{"formula": "K3AsO3", "sg": "P2_13, #198", "xc": "r²SCAN+rVV10", "magnetic moment [μB per formula unit]": 0.00}
{"formula": "Bi2Au3Na3", "sg": "R-3m, #166", "xc": "r²SCAN+rVV10", "magnetic moment [μB per formula unit]": 0.00}
{"formula": "PtHgS2", "sg": "P2_1/c, #14", "xc": "r2SCAN", "magnetic moment [μB per formula unit]": 0.00}
{"formula": "CrFe2O3F3", "sg": "P-1, #2", "xc": "r²SCAN+U", "remark": "the magnetic order is undecided", "magnetic moment [μB per formula unit]": 3.00}